Cd₅Se₂Te₃ [C2/m, monoclinic] by r²SCAN -> unit cell volume 523.6 Å³, number of formula units Z 2
ordered Ga₀.₅Al₀.₅Se₀.₅S₀.₅ [P3m1, trigonal] by PET-OMAD-S+D3(BJ) (machine-learned potential) -> unit cell volume 85.90 Å³, number of atoms in the cell 4
SnPd₂Cu [P4/mmm, tetragonal] by LDA -> unit cell volume (4 atoms) 58.52 Å³
Ba₂GeTe₄ [P2₁/m, monoclinic] by HSE06 -> unit cell volume 541.6 Å³, number of formula units Z 2, volume per atom 38.69 Å³